Simulation summary

A-type samarium(III) oxide, 300 K / r2SCAN meta-GGA / a-axis lattice thermal conductivity of a single 100 nm grain: 4.3 W m⁻¹ K⁻¹ / κL along b in a single 100 nm grain: 4.3 W m⁻¹ K⁻¹ / lattice thermal conductivity κL of an individual 100 nm crystallite along the c axis: 3.9 W m⁻¹ K⁻¹
MnGeO3 (C2/c), at 600 K / r2SCAN+U / a-axis lattice thermal conductivity of a single 100 nm grain: 2.3 W m⁻¹ K⁻¹ / κL along b in a single 100 nm grain: 1.9 W m⁻¹ K⁻¹ / lattice thermal conductivity κL of an individual 100 nm crystallite along the c axis: 2.9 W m⁻¹ K⁻¹